Simulation summary

Task: estimate the PBEsol+SOC result for the Ta-Rh-Ir compound Ta6RhIr (space group Pm-3).
Answer: resistivity rise at 300 K 0.36 % per K, resistivity at 77 K 4.5 μΩ cm, resistivity of 8nm wire along best of three axes at 300 K 49 μΩ cm, current weighted mean free path at 300 K 6.9 nm, Drude lifetime at 300 K 14 fs and electronic thermal conductivity by Wiedemann Franz at 300 K 27 W/(m K)

Task: estimate the r2SCAN+U result for the bismuth neptunium oxide Bi2NpO6 (space group Pnnm).
Answer: mean Bader basin volume (Bi) 20.3 Å³, mean Bader basin volume (Np) 14.6 Å³ and mean Bader basin volume (O) 16.1 Å³

Task: estimate the r²SCAN result for the lanthanum nickel silicide LaNi2Si (space group P63/mmc).
Answer: colour CIELAB (L*) 76, colour CIELAB (a*) 3, colour CIELAB (b*) 4 and colour CIELAB (C*) 5

Q: What does r²SCAN give for LaY2Mg2 (space group Cmcm)?
A: The density is 4.00 g/cm³, the energy above competing phases is 26 meV/atom and the cohesive energy is 3.19 eV/atom.

Q: What does r²SCAN give for the (10-11) surface of Ti2InC (space group P63/mmc) (ending in Ti over C)?
A: The work function is 3.29 eV.

Q: What does HSE06 give for interstitial O in Hf3SiO8 (space group I-42m)?
A: The transition level above valence band (+2/+1) is 0.13 eV, the transition level below conduction band (+2/+1) is 6.19 eV, the transition level above valence band (+1/0) is 1.04 eV, the transition level below conduction band (+1/0) is 5.28 eV, the transition level above valence band (0/-2) is 2.65 eV and the transition level below conduction band (0/-2) is 3.67 eV.

Q: What does r2SCAN+SOC give for holes in CuAl2AsSe2 (space group I-4m2) (remark: The undoped crystal's own electrons and holes change the coefficient by 10 μV/K or more up to 10¹⁸ per cm³ at 900 K, and the second set's often at heavier doping and lower temperature too. Those values hang on the gap, and on giving electrons and holes the same relaxation time. r2SCAN usually makes a gap too narrow. HSE06 gives these bands a gap of 1.77 eV)?
A: The highest power factor over relaxation time (with a coefficient of at least 100 microvolt per K, 300 K) is 13 ×10¹⁰ W/(m K² s).

Task: estimate the r2SCAN+rVV10 result for cubic VN(100)/trigonal MgAl2C2(10-11), fit 3 (remark: this method failed a lab check: work of separation).
Answer: work of separation 1.46 J/m²